r2SCAN+U predicts that TmVO3 (space group Pnma) has a max. AM spin splitting of 0.13 eV, an average AM spin splitting of 0.013 eV and an energy of the lowest non-altermagnetic order relative to the lowest altermagnetic order of 3.5 meV per magnetic atom.